V2PuKO8 (space group C2/m) by r2SCAN+U → cell volume V 418.6 Å³, number of formula units Z 2
LiNbO3-type TaLiO3 by r2SCAN+D4 → cell volume V (hexagonal axes, 30 atoms) 313.2 Å³
Sn2PO4F (space group P-1) by r2SCAN+rVV10 → volume of the unit cell (Z = 2) 254.1 Å³
ScCo2B6 (space group Immm) by r2SCAN → cell volume 149.9 Å³, number of formula units Z 2, volume per atom 8.330 Å³
Ga4Ir2Mn (space group C2/m) by HSE06 → conventional cell volume (14 atoms) 214.2 Å³, volume per atom 15.30 Å³
Si2H4O2SSe (space group Pc) by rVV10 → unit-cell volume 295.5 Å³, number of formula units Z 2, volume per atom 14.78 Å³
C20H56Br (space group Cmm2) by r2SCAN+rVV10 → unit-cell volume (Z = 2) 1577 Å³, volume per atom 10.24 Å³
ordered Rb0.75K1.25Be2O3 (space group P1) by r2SCAN+rVV10 → cell volume V 398.4 Å³, number of atoms in the cell 28, volume per atom 14.23 Å³
IrMnTi2 (space group P4/mmm) by r2SCAN → unit cell volume 55.36 Å³, number of formula units Z 1, volume per atom 13.84 Å³
Al3Li (space group Cmmm) by SCAN+rVV10 → unit cell volume 128.8 Å³, number of atoms in the cell 8
rutile NbO2 (space group P42/mnm) by r2SCAN → unit-cell volume 72.58 Å³, number of atoms in the cell 6
GeSnC3 (space group Imm2) by PET-MAD-S 1.6 (machine-learned potential) → cell volume V 244.1 Å³, number of atoms in the cell 20